Within derived from a calculation of masses (PBEsol's bands fitted to HSE06's, with spin-orbit coupling), RhSbSe (P213) (carriers: electrons) is found to have a limited conduction-band DOS effective mass from HSE06 of 2.96 m_e.